r2SCAN+U run on CrBa₃O₅ (I4/mcm) finished: antiferromagnetic-to-paramagnetic transition temperature = 6.1 K, magnetic transition temperature (MFA) = 7.8 K, Curie–Weiss temperature = -2.3 K, total magnon bandwidth W_mag = 2.7 meV, maximum magnon velocity v_max = 1.2 km s⁻¹, spin-wave velocity along the slowest direction = 0.71 km s⁻¹
r2SCAN+U run on VO₂(M2), v_V[0] defect, Wyckoff 4i, x = 0.26, y = 0, z = 0.49, vanadium-rich growth finished: defect formation enthalpy ΔHf = 5.99 eV